Formula & Symmetry & Method & Result \\
\hline
Sr2AlTaO6 & R-3 & r²SCAN & volume of the unit cell (hexagonal axes) 354.1 Å³; number of atoms in the cell 30 \\
Cr5Se8 & P-3m1 & r²SCAN & volume of the unit cell (13 atoms) 263.4 Å³ \\
Cd3Mg3S4Se2 & C2/m & PBEsol+D3 & volume of the unit cell (Z = 2) 463.3 Å³; volume per atom 19.30 Å³ \\
ErGa & Cmcm & r2SCAN+rVV10 & volume of the unit cell (8 atoms) 180.9 Å³ \\
PtPd3Te2Se6 & P1 & r2SCAN+D3(BJ) & volume of the unit cell 252.2 Å³; number of formula units Z 1; volume per atom 21.02 Å³ \\
Cd3S2Se & P2/m & LDA & volume of the unit cell 243.7 Å³; number of atoms in the cell 12; volume per atom 20.31 Å³ \\
CdInGaSe2Te2 & C2 & HSE06 & volume of the unit cell (Z = 2) 442.1 Å³ \\
CuAlGeTe4 & I-4 & HSE06+D3 & volume of the unit cell (14 atoms) 387.9 Å³ \\
MgHgSe2 & P3m1 & r²SCAN & volume of the unit cell 111.7 Å³; number of formula units Z 1; volume per atom 27.92 Å³ \\
willemite-II silicon nitride & - & r2SCAN+D4 & volume of the unit cell (28 atoms) 265.7 Å³; volume per atom 9.489 Å³ \\
SnAs (tin arsenide) & Pbam & r2SCANh & volume of the unit cell (Z = 12) 811.2 Å³; volume per atom 33.80 Å³ \\
Mg6Ni2In & Immm & r²SCAN & volume of the unit cell 683.6 Å³; number of atoms in the cell 36; volume per atom 18.99 Å³ \\